Calculated properties

BaAuFeF6 in C2 | DFT (PBEsol) (remark: doubtful: two programs disagree under PBEsol) | volume of the unit cell (Z = 2): 307.4 Å³
Ca2SbN3 in C2/c | PET-OMat-S+D3(BJ) (machine-learned potential) | unit cell volume (24 atoms): 380.8 Å³
Ca2Zn2GeSn in P-6m2 | optB88-vdW | cell volume V: 142.2 Å³ | number of formula units Z: 1
ScPd4InGa2 in P4/mmm | hybrid DFT (HSE06) | unit-cell volume (Z = 1): 128.6 Å³
Mn3ReN4 in Cmcm | DFT (r2SCAN) | unit-cell volume: 325.4 Å³ | number of formula units Z: 4 | volume per atom: 10.17 Å³
AgGe3Te4 in Pm | DFT (r2SCAN) | cell volume V (8 atoms): 211.8 Å³
CuGaSi in P-43m | PET-OMat-S (machine-learned potential) | volume of the unit cell: 193.7 Å³ | number of atoms in the cell: 12
GaSeS in P-1 | PET-MAD-S 1.6+D3(BJ) (machine-learned potential) | unit cell volume: 135.5 Å³ | number of formula units Z: 2
MnCo2In in Fm-3m | rSCAN | conventional cell volume: 215.1 Å³ | number of formula units Z: 4
MoNSeO7 in P21 | r²SCAN+rVV10 | unit cell volume: 628.0 Å³ | number of formula units Z: 4
Ba2Mn2PdSb4 in P4mm | DFT (r2SCAN) | cell volume (Z = 1): 253.4 Å³
silver nitrate phase II | r²SCAN+rVV10 | unit cell volume: 480.8 Å³ | number of atoms in the cell: 40
ErWB4 in Pbam | DFT (r2SCAN) | volume of the unit cell (Z = 4): 250.1 Å³
monoclinic gallium(III) selenide | r²SCAN+rVV10 | unit cell volume: 492.2 Å³ | number of formula units Z: 4
Cs2AgInCl6 double perovskite in Fm-3m | DFT (PBEsol) | unit cell volume (Z = 4): 1116 Å³ | volume per atom: 27.91 Å³
aluminum phosphate in Cc | r²SCAN0 | volume of the conventional unit cell (24 atoms): 374.4 Å³
Ca4PtZn3 in Pmm2 | DFT (r2SCAN) | unit cell volume: 201.5 Å³ | number of atoms in the cell: 8 | volume per atom: 25.19 Å³
SbAsI3Br3 in R3 | r²SCAN+rVV10 | conventional cell volume (hexagonal axes, Z = 3): 895.4 Å³
LuCoGa5 in P4/mmm | MACE-MPA-0 (machine-learned potential) | unit cell volume (7 atoms): 118.4 Å³
Ca4AuCu3 in Pmm2 | PET-OMat-S (machine-learned potential) | volume of the conventional unit cell (8 atoms): 194.4 Å³
Li2TiI6 in P-31m | r²SCAN+D3(BJ) | volume of the unit cell: 291.6 Å³ | number of atoms in the cell: 9 | volume per atom: 32.40 Å³
MnCoRhSi in F-43m | DFT (r2SCAN) | unit cell volume: 194.7 Å³ | number of formula units Z: 4
HfVS4 in C2/m | r²SCAN+D3(BJ) | unit cell volume: 238.8 Å³ | number of atoms in the cell: 12 | volume per atom: 19.90 Å³
ZrNbS3Te in Cm | rev-vdW-DF2 | cell volume (12 atoms): 271.3 Å³ | volume per atom: 22.61 Å³
Ti2Ni3Pd3 in C222 | HISS | cell volume V (16 atoms): 209.4 Å³
Rh in Fm-3m | SCAN | unit-cell volume (4 atoms): 54.13 Å³
LaTi2Ga4 in I4/mmm | PET-OMAD-S (machine-learned potential) | volume of the unit cell: 250.6 Å³ | number of atoms in the cell: 14 | volume per atom: 17.90 Å³
Zr2Au2In in P4/mbm | DFT (r2SCAN) | unit-cell volume: 206.1 Å³ | number of atoms in the cell: 10 | volume per atom: 20.61 Å³
Mo4Co3Ni3 in P3m1 | EAM (force field) | conventional cell volume: 136.2 Å³ | number of formula units Z: 1 | volume per atom: 13.62 Å³
CuScTe2 in R3m | DFT (PBEsol) | unit cell volume (hexagonal axes, Z = 3): 346.9 Å³
ZrPtS4 in P2/m | PBE+D3(BJ) | unit cell volume (6 atoms): 118.1 Å³
HfPd5 in Cmmm | hybrid DFT (HSE06) | cell volume: 187.2 Å³ | number of atoms in the cell: 12